Within r2SCAN+SOC, GaTiI4 (#12) is found to have an orbital magnetic moment of titanium with spins along [0.30 0 1] of -0.044 Bohr magnetons and an orbital moment μL of Ti for b-axis magnetisation of -0.054 Bohr magnetons. Within r2SCAN+SOC, MnGe3I8 (#166) is found to have a Mn orbital moment for magnetization along [110] of 0.020 Bohr magnetons and a Mn orbital moment for magnetization along [3 −3 −2] of 0.020 Bohr magnetons. Mn3Ni9Ga3Al (#221) was studied in r2SCAN+SOC, where its Mn orbital moment for magnetization along the a axis equals 0.011 Bohr magnetons. Within r2SCAN+SOC, La2Co3Ni (R-3m) is found to have an orbital moment μL of Co for spins parallel to the c axis of 0.064 Bohr magnetons, a La orbital moment for magnetization along the a axis of -0.005 Bohr magnetons and a Co orbital moment for magnetization along the a axis of 0.063 Bohr magnetons. Within r2SCAN+SOC, Tl2CuCl2F2 (#64) is found to have a Cu orbital moment for magnetization along the a axis of 0.040 Bohr magnetons and an orbital moment μL of Cu for spins parallel to the c axis of 0.049 Bohr magnetons. RaLa2FeS5 (#140) was studied in r2SCAN+SOC, where its orbital moment μL of Fe for spins parallel to the c axis equals 0.064 Bohr magnetons and its Fe orbital moment for magnetization along [110] equals 0.054 Bohr magnetons. Within r2SCAN+SOC, MnTaTe4 (#10) is found to have an orbital moment μL of Ta for b-axis magnetisation of -0.038 Bohr magnetons. Within r2SCAN+SOC, Co2MoAl (P4/mmm) is found to have an orbital moment μL of Co for spins parallel to the c axis of 0.053 Bohr magnetons and a Co orbital moment for magnetization along the a axis of 0.048 Bohr magnetons. TaFe2Pd (#123) was studied in r2SCAN+SOC, where its orbital moment μL of Ta for spins parallel to the c axis equals -0.053 Bohr magnetons, its orbital moment μL of Pd for spins parallel to the c axis equals 0.014 Bohr magnetons, its Ta orbital moment for magnetization along the a axis equals -0.051 Bohr magnetons and its Fe orbital moment for magnetization along the a axis equals 0.049 Bohr magnetons. In2CrS4 (#74) was studied in r2SCAN+SOC, where its orbital moment μL of Cr for spins parallel to the c axis equals -0.026 Bohr magnetons. TiCoNiSn (#216) was studied in r2SCAN+SOC, where its Co orbital moment for magnetization along [1 −1 1] equals 0.047 Bohr magnetons, its Ni orbital moment for magnetization along [1 −1 1] equals 0.007 Bohr magnetons, its Ti orbital moment for magnetization along [110] equals -0.001 Bohr magnetons, its Co orbital moment for magnetization along [110] equals 0.051 Bohr magnetons and its Ni orbital moment for magnetization along [110] equals 0.007 Bohr magnetons.